Computed values

[r2SCAN] Sc11Pt4In9 (space group #65): net spin magnetisation including spin-orbit coupling = 0.80 μB per formula unit
[r2SCAN+rVV10] Ag3IrBr2Cl6 (space group #12): net spin magnetisation including spin-orbit coupling = 0.00 μB per formula unit
[r2SCAN] Am3TaO7 (space group #63): net spin magnetisation including spin-orbit coupling = 17.52 μB per formula unit
[r2SCAN] Sc8IrIn2 (space group Immm): net spin magnetisation including spin-orbit coupling = 3.90 μB per formula unit